Computed values

Compound & Space group & Functional & Remark & Result \\
\hline
GaCs3P2 & P21/c, No. 14 & r2SCAN+rVV10 & - & shortest Ga–P bond length 2.23 Å; shortest Cs–P bond length 3.47 Å; shortest Cs–Ga bond length 3.52 Å \\
Al7Cu4Mg3 & C2/m, No. 12 & r2SCAN & - & ρλ along the worst axis 17.8 ×10⁻¹⁶ Ω m² \\
La2BaO2 & I4/mmm, No. 139 & SCAN & doubtful: it includes the strain energy of another functional's geometry & formation energy per atom -2.5 eV atom⁻¹ \\
Nd3GaO6 & Cmc21 & r2SCAN & - & one-dimensional r.m.s. amplitude of vibration of neodymium atoms at 298 K 0.068 Å; one-dimensional r.m.s. amplitude of vibration of gallium atoms at 298 K 0.069 Å; one-dimensional r.m.s. amplitude of vibration of oxygen atoms at 298 K 0.081 Å \\